Computed values

According to r2SCAN+rVV10, tetragonal Sr2IrBiN (P4/mmm) has a formation energy relative to the convex hull of 67 meV/atom, an E_coh per atom of 4.54 eV per atom, a density of states at the Fermi level of 0.43 per eV per atom, a Sommerfeld parameter γ from the bare DOS at E_F of 5.10 mJ/(mol K²), a density of 8.00 g/cm³ and a DFT+SOC formation energy of -0.784 eV per atom.
At the r2SCAN level, orthorhombic Pd13Cu3 (Amm2) shows a formation energy relative to the convex hull of 12 meV/atom, an E_coh per atom of 4.10 eV per atom, a density of states at the Fermi level of 1.27 per eV per atom, a Sommerfeld parameter γ from the bare DOS at E_F of 47.8 mJ/(mol K²) and a density of 11.37 g/cm³.
According to r2SCAN, Nb6SbTe (Pm-3) has a formation energy relative to the convex hull of 1 meV/atom, an E_coh per atom of 5.74 eV per atom, a density of states at the Fermi level of 0.41 per eV per atom, a Sommerfeld parameter γ from the bare DOS at E_F of 7.76 mJ/(mol K²), a density of 9.14 g/cm³ and a DFT+SOC formation energy of -0.307 eV per atom.
According to r2SCAN, BaLa3 (P4/mmm) has a formation energy relative to the convex hull of 64 meV/atom, an E_coh per atom of 3.39 eV per atom, a density of states at the Fermi level of 1.03 per eV per atom, a Sommerfeld parameter γ from the bare DOS at E_F of 9.72 mJ/(mol K²) and a density of 5.25 g/cm³.
According to r2SCAN+rVV10, hexagonal Cs5PdAs2 (P63/mmc) has a formation energy relative to the convex hull of 0.0 meV/atom, an E_coh per atom of 2.27 eV per atom, a density of states at the Fermi level of 0.60 per eV per atom, a Sommerfeld parameter γ from the bare DOS at E_F of 11.28 mJ/(mol K²) and a density of 4.69 g/cm³.
At the r2SCAN level, orthorhombic Sc2Cu4Ga3 (Cmce) shows a formation energy relative to the convex hull of 67 meV/atom, an E_coh per atom of 3.93 eV per atom, a density of states at the Fermi level of 0.51 per eV per atom, a Sommerfeld parameter γ from the bare DOS at E_F of 10.80 mJ/(mol K²) and a density of 6.73 g/cm³.
At the r2SCAN level, orthorhombic ZrTaSi (Pnma) shows a formation energy relative to the convex hull of 0.0 meV/atom, an E_coh per atom of 6.89 eV per atom, a density of states at the Fermi level of 0.53 per eV per atom, a Sommerfeld parameter γ from the bare DOS at E_F of 3.75 mJ/(mol K²), a density of 9.27 g/cm³ and a DFT+SOC formation energy of -0.783 eV per atom.
According to r2SCAN, FeNi6Pt (P-6m2) has a formation energy relative to the convex hull of 61 meV/atom, an E_coh per atom of 4.84 eV per atom, a density of states at the Fermi level of 1.24 per eV per atom, a Sommerfeld parameter γ from the bare DOS at E_F of 23.36 mJ/(mol K²), a density of 10.98 g/cm³ and a DFT+SOC formation energy of -0.061 eV per atom.